compound & space group & system & theory & CBM depth below vacuum [eV] \\
\hline
Ti$_3$K$_4$S$_{14}$ & C2/c, #15 & (11-1) surface plane, top layer K, then S, from the bulk band edges & r2SCAN meta-GGA & 3.1 \\
Zr$_2$La$_2$O$_7$ & Cmc2$_1$, #36 & (100) surface plane, top layer Zr2La2O7, then Zr2La2O7, from the bulk band edges & HSE06 hybrid DFT & 0.7 \\